Calculated properties

1. Cu3Ni3Cd2 (Pmmm): MACE-MPA-0 (machine-learned potential) unit cell volume (Z = 1) 108.3 Å³
2. rhombohedral tantalum oxide (TaO) (No. 166): HISS unit cell volume (hexagonal axes) 64.62 Å³, number of atoms in the cell 6
3. trigonal praseodymium silver selenide (PrAg3Se3) (No. 162): HSE06 unit cell volume (14 atoms) 350.6 Å³
4. Hg3SSe2 (P3m1): Stillinger-Weber (force field) unit cell volume (Z = 2) 324.9 Å³
5. monoclinic Cu4CdSi2S7 (No. 5): MACE-MPA-0 (machine-learned potential) unit cell volume (Z = 2) 526.2 Å³, volume per atom 18.79 Å³
6. tetragonal B7NP6 (No. 119): GGA-PBEsol unit cell volume 299.4 Å³, number of formula units Z 2
7. monoclinic zirconium cobalt silicide (Zr2CoSi2) (No. 12): r²SCAN unit cell volume (Z = 4) 317.9 Å³
8. hexagonal molybdenum phosphide (MoP) (No. 194): MACE-MPA-0 (machine-learned potential) unit cell volume (4 atoms) 56.76 Å³, volume per atom 14.19 Å³